First-principles data

crystal	symmetry	functional	result
CuPt2Li	Imma	r²SCAN	conventional cell volume (Z = 4) 220.2 Å³
InIrSr	C2/m	r²SCAN	unit cell volume 300.5 Å³; number of atoms in the cell 12
LiAg2VO4	Pc	r²SCAN	volume of the conventional unit cell 211.0 Å³; number of atoms in the cell 16
Ni5Fe3	Amm2	EAM (force field)	unit-cell volume (Z = 2) 179.7 Å³
Fr2Cl13	P-1	r2SCAN+rVV10	conventional cell volume 482.4 Å³; number of formula units Z 1
FeLi2Te2	Ibam	r2SCAN+rVV10	unit cell volume 450.8 Å³; number of atoms in the cell 20
CdPd2P2O8	Fddd	r²SCAN	unit cell volume 1251 Å³; number of formula units Z 8; volume per atom 12.03 Å³
Ti2Se	P4/nmm	PBEsol	unit cell volume (Z = 2) 103.0 Å³; volume per atom 17.17 Å³
TiO2	P42/nnm	r²SCAN	conventional cell volume 398.4 Å³; number of atoms in the cell 24
BPH5Br	Cmc21	HSE06+D3	cell volume V 467.0 Å³; number of atoms in the cell 32
SnPbO2	P4mm	rev-vdW-DF2	unit cell volume 75.89 Å³; number of formula units Z 1
K2TeI2Br2	Fmmm	PET-MAD-S 1.6 (machine-learned potential)	volume of the unit cell 1104 Å³; number of formula units Z 4
PbY	Cmcm	r²SCAN	unit cell volume (8 atoms) 232.2 Å³
RuLa3Mg	Pm-3m	r²SCAN	unit-cell volume (5 atoms) 169.1 Å³
SiO2 (silica)	P1	SevenNet-0 (machine-learned potential)	unit cell volume 210.0 Å³; number of formula units Z 4
Zn4CdMgO6	Cm	PBE	unit cell volume 313.2 Å³; number of formula units Z 2; volume per atom 13.05 Å³